## La2AgAu3Ge4 (space group P-4m2)
r2SCAN results
unscreened Drude plasma energy: 4.18 eV
minimum principal-axis bare plasma energy ħω_p,min: 3.29 eV
energy of the lowest-lying plasmon: 12.87 eV
solar absorptance αs (opaque): 42 %
visible light transmittance of a 10 nm film: 22 %
spectral extent of optical hyperbolicity: 0.00 eV